{"compound": "Au6Sc5Ca", "space_group": "No. 71", "method": "r²SCAN", "ħω_p (intraband, unscreened) [eV]": 4.48, "lowest principal unscreened plasma frequency [eV]": 3.99, "lowest plasmon energy ħω_pl [eV]": 11.88, "LSPR quality factor −ε′/ε″ (λ = 633 nm)": 0.56, "solar absorptance at zero transmittance [%]": 40, "T_vis of a 10 nm film [%]": 56}
{"compound": "CuZn3InS5", "space_group": "P1", "system": "In on Zn's site, site 1a at 0.0 0.2 0.4", "method": "HSE", "transition level ε(+/0) measured from the VBM [eV]": 2.14, "transition level ε(+/0) measured down from the CBM [eV]": 0.03}
{"compound": "NbTi3Hg3AgO12", "space_group": "No. 148", "method": "r²SCAN with the gap of HSE06, with independent particles", "imaginary refractive index k of the film at 532 nm": 0.00, "real part of the film's complex refractive index at 532 nm": 2.59}
{"compound": "Ru2Eu2O7", "space_group": "No. 227", "method": "r²SCAN", "volume scaling exponent of the magnetic moment": 0.31, "inverse volume compressibility [GPa]": 181}